Computed values

According to BEEF-vdW, SrCaAg2 (space group Amm2) has a cell volume of 246.6 Å³, a number of formula units Z of 2 and a volume per atom of 30.83 Å³. At the PBE level, rh-In2O3 shows a cell volume (hexagonal axes) of 395.2 Å³ and a number of formula units Z of 6. According to PW91, wurtzite MgO (space group P63mc) has a cell volume of 49.36 Å³ and a number of atoms in the cell of 4. According to r2SCAN, YScCuS2Te2O14 (space group P1, no. 1) has a cell volume of 268.7 Å³ and a number of formula units Z of 1. At the HSE12s level, Ti2CuGe (space group P4/mmm, no. 123) shows a cell volume of 59.22 Å³ and a number of formula units Z of 1. At the PBEsol level, VNbO4 (space group Cmmm, no. 65) shows a cell volume of 129.3 Å³, a number of formula units Z of 2 and a volume per atom of 10.77 Å³. At the r2SCAN level, NdFeRu (space group Imma) shows a cell volume (12 atoms) of 217.7 Å³ and a volume per atom of 18.14 Å³. At the PBEsol level, Co2Al3 (space group P-3m1, no. 164) shows a cell volume (5 atoms) of 66.55 Å³.